{"compound": "TiMnMgO4", "space_group": "Imma", "method": "r2SCAN+U", "largest atomic moment [μB]": 4.02, "magnetisation [T]": 0.00, "lead of parallel spins over the best other order [meV per magnetic atom]": -10}
{"compound": "Co2YSi2", "space_group": "I4/mmm", "method": "r2SCAN meta-GGA", "density [g/cm³]": 6.05, "energy above competing phases [meV/atom]": -95, "cohesive energy [eV/atom]": 5.34, "states at Fermi level [per eV per atom]": 0.42}
{"compound": "Tl2Fe3O11As2", "space_group": "C2", "method": "r2SCAN meta-GGA", "density [g/cm³]": 4.96, "cohesive energy [eV/atom]": 4.39}
{"compound": "Al2NP", "space_group": "R3m", "method": "GGA-PBE", "lowest optical phonon at the zone centre (negative if imaginary) [cm⁻¹]": 151.5}